First-principles data

1. cubic Mg<sub>26</sub>Se<sub>27</sub>Sn (Fm-3m): HSEsol magnetic moment 0.00 μB per formula unit
2. LiY7Cu15TaO32 (P1): r2SCAN+U (remark: the magnetic order is undecided) total magnetic moment 8.00 μB per formula unit
3. orthorhombic AlGaP<sub>2</sub> (Pna2<sub>1</sub>): r2SCAN meta-GGA total magnetic moment 0.00 μB/formula unit
4. orthorhombic CoSi<sub>2</sub>Ta (Pbam): r2SCAN meta-GGA (remark: the magnetic order is undecided) total magnetic moment 0.25 μB per formula unit
5. tetragonal GaGe<sub>2</sub>Ru<sub>3</sub> (P4/mmm): r2SCAN meta-GGA magnetic moment per formula unit 0.00 μB
6. cubic Al<sub>4</sub>Co<sub>8</sub>FeZr<sub>3</sub> (Pm-3m): r2SCAN meta-GGA net magnetic moment 8.0 μB/formula unit
7. cubic Ni<sub>3</sub>Rh (Pm-3m): HSE06 hybrid DFT net moment 4.15 μB/formula unit
8. cubic Al<sub>32</sub>N<sub>31</sub>Sb (P-43m): r2SCAN meta-GGA total spin moment 0.00 μB per formula unit